Calculated properties

When Zn3MgSe4 [P-43m] (temperature: 300) is calculated with GGA-PBEsol, the lattice thermal conductivity along the most conductive direction at room temperature from the Boltzmann transport equation with PBEsol is 11.79 W/mK, the average lattice thermal conductivity of the isotopically pure crystal at room temperature (BTE, PBEsol) is 12.27 W/mK, the relative contribution of four-phonon processes to the scattering of heat-carrying modes at room temperature, from the Boltzmann transport equation with the PBEsol functional is 16.3 %, the phonon mean free path at 50% cumulative lattice thermal conductivity at room temperature (BTE, PBEsol) is 159.3 nm, the κL along a at room temperature (PBEsol, phonon BTE) is 11.79 W/mK and the κL along b at room temperature (BTE, PBEsol) is 11.79 W/mK.
We ran GGA-PBEsol on Ta2Tl2Si3O12 [P2_13] (temperature: 300) and found that its lattice thermal conductivity along the most conductive direction at room temperature from the Boltzmann transport equation with PBEsol is 0.72 W/mK, its average lattice thermal conductivity of the isotopically pure crystal at room temperature (BTE, PBEsol) is 0.73 W/mK, its relative contribution of four-phonon processes to the scattering of heat-carrying modes at room temperature, from the Boltzmann transport equation with the PBEsol functional is 18.4 %, its phonon mean free path at 50% cumulative lattice thermal conductivity at room temperature (BTE, PBEsol) is 0.6 nm, its κL along a at room temperature (PBEsol, phonon BTE) is 0.72 W/mK and its κL along b at room temperature (BTE, PBEsol) is 0.72 W/mK.